Formula & Symmetry & Method & Result \\
\hline
tetragonal Bi$_{2}$AuY & P4/nmm & r²SCAN+rVV10 & number of 4d electrons per yttrium atom in filled states 2.2; normalized first moment of the occupied Y 4d projected density of states about E$_{F}$ -2.68 eV; number of 5d electrons per gold atom in filled states 9.7; normalized first moment of the occupied Au 5d projected density of states about E$_{F}$ -4.87 eV; number of 6s electrons per bismuth atom in filled states 1.8; normalized first moment of the occupied Bi 6s projected density of states about E$_{F}$ -11.15 eV \\
orthorhombic ordered Hg$_{0.5}$Zn$_{0.5}$Se & Pmn2$_{1}$ & r²SCAN+rVV10 & number of 5d electrons per mercury atom in filled states 10; centroid of the occupied Hg 5d PDOS (E$_{VBM}$ = 0) -6.71 eV; number of 3d electrons per zinc atom in filled states 10; centroid of the occupied Zn 3d PDOS (E$_{VBM}$ = 0) -6.86 eV; number of 4p electrons per selenium atom in filled states 5.1; centroid of the occupied Se 4p PDOS (E$_{VBM}$ = 0) -2.76 eV \\
monoclinic GaZn$_{6}$AgBa$_{2}$ & C2/m & r2SCAN & number of 5p electrons per barium atom in filled states 6.0; normalized first moment of the occupied Ba 5p projected density of states about E$_{F}$ -13.85 eV; number of 4d electrons per silver atom in filled states 9.9; normalized first moment of the occupied Ag 4d projected density of states about E$_{F}$ -4.95 eV; number of 3d electrons per zinc atom in filled states 10; normalized first moment of the occupied Zn 3d projected density of states about E$_{F}$ -7.51 eV \\
rhombohedral SnIr$_{3}$La$_{2}$ & R$\bar{3}$m & r2SCAN & number of 5s electrons per tin atom in filled states 1.2; normalized first moment of the occupied Sn 5s projected density of states about E$_{F}$ -8.61 eV; number of 5p electrons per tin atom in filled states 2.7; normalized first moment of the occupied Sn 5p projected density of states about E$_{F}$ -3.80 eV \\
tetragonal Sn$_{9}$La$_{2}$Sr & P4/mmm & r2SCAN & number of 5d electrons per lanthanum atom in filled states 2.4; normalized first moment of the occupied La 5d projected density of states about E$_{F}$ -2.93 eV; number of 4f electrons per lanthanum atom in filled states 0.2; normalized first moment of the occupied La 4f projected density of states about E$_{F}$ -1.24 eV; number of 5s electrons per tin atom in filled states 1.6; normalized first moment of the occupied Sn 5s projected density of states about E$_{F}$ -7.03 eV \\
triclinic silicon dioxide (SiO$_{2}$) & P$\bar{1}$ & r2SCAN & number of 3p electrons per silicon atom in filled states 0.9; centroid of the occupied Si 3p PDOS (E$_{VBM}$ = 0) -4.51 eV; number of 2p electrons per oxygen atom in filled states 5.2; centroid of the occupied O 2p PDOS (E$_{VBM}$ = 0) -2.65 eV \\
hexagonal Bi$_{2}$Ca$_{3}$Li$_{3}$Sb & P$\bar{6}$2m & r²SCAN+rVV10 & number of 5p electrons per antimony atom in filled states 4.9; centroid of the occupied Sb 5p PDOS (E$_{VBM}$ = 0) -1.76 eV \\
orthorhombic AlGa$_{3}$Ag & Pmma & r2SCAN & number of 4d electrons per silver atom in filled states 9.7; normalized first moment of the occupied Ag 4d projected density of states about E$_{F}$ -5.30 eV; number of 4s electrons per gallium atom in filled states 1.2; normalized first moment of the occupied Ga 4s projected density of states about E$_{F}$ -6.08 eV; number of 4p electrons per gallium atom in filled states 2.1; normalized first moment of the occupied Ga 4p projected density of states about E$_{F}$ -3.79 eV \\
orthorhombic Pu$_{2}$SrLiN$_{4}$ & Cmcm & r2SCAN & number of 6d electrons per plutonium atom in filled states 1.8; normalized first moment of the occupied Pu 6d projected density of states about E$_{F}$ -3.25 eV; number of 5f electrons per plutonium atom in filled states 4.9; normalized first moment of the occupied Pu 5f projected density of states about E$_{F}$ -1.73 eV; number of 2p electrons per nitrogen atom in filled states 4.0; normalized first moment of the occupied N 2p projected density of states about E$_{F}$ -2.75 eV \\
orthorhombic PtPd$_{2}$As & Cmcm & r2SCAN & number of 4p electrons per arsenic atom in filled states 3.4; normalized first moment of the occupied As 4p projected density of states about E$_{F}$ -5.55 eV \\
rhombohedral Ag$_{8}$BaSe$_{6}$ & R$\bar{3}$ & r²SCAN+rVV10 & number of 4d electrons per silver atom in filled states 9.8; normalized first moment of the occupied Ag 4d projected density of states about E$_{F}$ -3.83 eV; number of 5p electrons per barium atom in filled states 6.0; normalized first moment of the occupied Ba 5p projected density of states about E$_{F}$ -12.44 eV; number of 4p electrons per selenium atom in filled states 4.8; normalized first moment of the occupied Se 4p projected density of states about E$_{F}$ -2.24 eV \\
Mg(NO3)2 & P-3m1 & r²SCAN+rVV10 & number of 2p electrons per nitrogen atom in filled states 1.8; centroid of the occupied N 2p PDOS (E$_{VBM}$ = 0) -8.42 eV; number of 2p electrons per oxygen atom in filled states 4.6; centroid of the occupied O 2p PDOS (E$_{VBM}$ = 0) -3.70 eV \\
cubic Ga$_{2}$Co$_{3}$V$_{3}$ & Pn$\bar{3}$m & r2SCAN & number of 3d electrons per vanadium atom in filled states 4.0; normalized first moment of the occupied V 3d projected density of states about E$_{F}$ -2.10 eV; number of 3d electrons per cobalt atom in filled states 7.9; normalized first moment of the occupied Co 3d projected density of states about E$_{F}$ -2.26 eV; number of 4s electrons per gallium atom in filled states 1.2; normalized first moment of the occupied Ga 4s projected density of states about E$_{F}$ -7.83 eV \\
monoclinic NH$_{4}$LuCl$_{4}$ & C2/c & r²SCAN+rVV10 & number of 4f electrons per lutetium atom in filled states 14; centroid of the occupied Lu 4f PDOS (E$_{VBM}$ = 0) -2.88 eV; number of 3p electrons per chlorine atom in filled states 5.5; centroid of the occupied Cl 3p PDOS (E$_{VBM}$ = 0) -1.46 eV \\
orthorhombic Al$_{3}$Zn$_{8}$La$_{3}$ & Immm & r2SCAN & number of 3p electrons per aluminum atom in filled states 2.7; normalized first moment of the occupied Al 3p projected density of states about E$_{F}$ -2.87 eV \\
hexagonal Ga$_{6}$Ba$_{5}$ & P6$_{3}$/mcm & r2SCAN & number of 5p electrons per barium atom in filled states 5.9; normalized first moment of the occupied Ba 5p projected density of states about E$_{F}$ -14.42 eV; number of 4s electrons per gallium atom in filled states 1.4; normalized first moment of the occupied Ga 4s projected density of states about E$_{F}$ -5.70 eV; number of 4p electrons per gallium atom in filled states 2.5; normalized first moment of the occupied Ga 4p projected density of states about E$_{F}$ -2.51 eV \\
Na2TiV2S6 & C2/m & r2SCAN & number of 3d electrons per titanium atom in filled states 2.6; number of 3d electrons per vanadium atom in filled states 3.7; normalized first moment of the occupied V 3d projected density of states about E$_{F}$ -2.08 eV; number of 3p electrons per sulfur atom in filled states 4.8; normalized first moment of the occupied S 3p projected density of states about E$_{F}$ -3.28 eV \\
monoclinic CrLiGe$_{2}$O$_{6}$ & C2/c & r²SCAN+U & number of 2p electrons per oxygen atom in filled states 5.1; centroid of the occupied O 2p PDOS (E$_{VBM}$ = 0) -3.43 eV \\
monoclinic C$_{10}$H$_{17}$BN$_{4}$O$_{5}$ & P2$_{1}$ & r²SCAN+rVV10 & number of 2p electrons per oxygen atom in filled states 4.7; centroid of the occupied O 2p PDOS (E$_{VBM}$ = 0) -3.40 eV; number of 2p electrons per nitrogen atom in filled states 3.6; centroid of the occupied N 2p PDOS (E$_{VBM}$ = 0) -4.64 eV \\
trigonal Rb$_{3}$GdP$_{2}$O$_{8}$ & P$\bar{3}$m1 & r2SCAN & number of 3p electrons per phosphorus atom in filled states 1.1; centroid of the occupied P 3p PDOS (E$_{VBM}$ = 0) -4.67 eV; number of 2p electrons per oxygen atom in filled states 5.1; centroid of the occupied O 2p PDOS (E$_{VBM}$ = 0) -2.38 eV \\
monoclinic Sn$_{4}$Cu$_{2}$Y$_{3}$ & C2/m & r2SCAN & number of 5p electrons per tin atom in filled states 3.1; normalized first moment of the occupied Sn 5p projected density of states about E$_{F}$ -2.86 eV \\
trigonal VZnAsO$_{6}$ & P$\bar{3}$1c & r2SCAN & number of 4p electrons per arsenic atom in filled states 1.1; centroid of the occupied As 4p PDOS (E$_{VBM}$ = 0) -5.53 eV; number of 2p electrons per oxygen atom in filled states 4.9; centroid of the occupied O 2p PDOS (E$_{VBM}$ = 0) -2.72 eV \\
orthorhombic Pd$_{2}$NbGe$_{3}$ & Pmc2$_{1}$ & r2SCAN & number of 4d electrons per niobium atom in filled states 4.5; normalized first moment of the occupied Nb 4d projected density of states about E$_{F}$ -2.25 eV; number of 4d electrons per palladium atom in filled states 9.2; normalized first moment of the occupied Pd 4d projected density of states about E$_{F}$ -3.58 eV; number of 4s electrons per germanium atom in filled states 1.4; normalized first moment of the occupied Ge 4s projected density of states about E$_{F}$ -8.70 eV \\
tetragonal RuLa$_{2}$CaSr & P4/mmm & r2SCAN & number of 5d electrons per lanthanum atom in filled states 2.4; normalized first moment of the occupied La 5d projected density of states about E$_{F}$ -1.50 eV; number of 4f electrons per lanthanum atom in filled states 0.2; normalized first moment of the occupied La 4f projected density of states about E$_{F}$ -1.52 eV; number of 4d electrons per ruthenium atom in filled states 7.6; normalized first moment of the occupied Ru 4d projected density of states about E$_{F}$ -2.10 eV \\